At the r2SCAN level, monoclinic Ca4Pd2Au5 [P2/m] shows a nearest neighbours (Pd–Pd) of 2.62 Å, a nearest neighbours (Pd–Au) of 2.67 Å, a nearest neighbours (Au–Au) of 2.80 Å, a nearest neighbours (Ca–Pd) of 2.88 Å and a nearest neighbours (Ca–Au) of 3.02 Å.
According to r²SCAN+rVV10, tetragonal Cs2BiGaBr6 [I4/m] has a nearest neighbours (Bi–Br) of 2.85 Å, a nearest neighbours (Ga–Br) of 2.88 Å and a nearest neighbours (Cs–Br) of 3.79 Å.
At the r²SCAN+rVV10 level, trigonal CaAgPuCl6 [P-31c] shows a nearest neighbours (Ca–Cl) of 2.72 Å, a nearest neighbours (Pu–Cl) of 2.72 Å and a nearest neighbours (Ag–Cl) of 2.76 Å.
At the r2SCAN level, orthorhombic Li5GaO4 [Pmmn] shows a nearest neighbours (Ga–O) of 1.84 Å and a nearest neighbours (Li–O) of 1.91 Å.
According to r²SCAN+rVV10, tetragonal Sr3PbTe4 [P4/mmm] has a nearest neighbours (Pb–Te) of 3.29 Å and a nearest neighbours (Sr–Te) of 3.30 Å.
According to r²SCAN+U+rVV10, Rb2AgMnBr5 [Cmc21] has a nearest neighbours (Mn–Br) of 2.60 Å, a nearest neighbours (Ag–Br) of 2.63 Å and a nearest neighbours (Rb–Br) of 3.30 Å.
According to r²SCAN+rVV10, rhombohedral CsPmIn2Br6 [R3] has a nearest neighbours (Pm–Br) of 2.85 Å, a nearest neighbours (In–Br) of 3.12 Å and a nearest neighbours (Cs–Br) of 3.46 Å.
According to r2SCAN, trigonal Ti4Pt2Cu3 [P-3m1] has a nearest neighbours (Cu–Cu) of 2.50 Å, a nearest neighbours (Ti–Ti) of 2.50 Å, a nearest neighbours (Ti–Pt) of 2.54 Å and a nearest neighbours (Ti–Cu) of 2.70 Å.